Formula & Space group & System & Theory & Result \\
\hline
Ra2TeF2 & I4/mmm & - & r2SCANh & magnetic moment 0.0 μ_B/atom \\
NaNCO & R3m, #160 & +0.5% biaxial strain in the (0001) plane & LDA & m$_e$* 0.64 m_e \\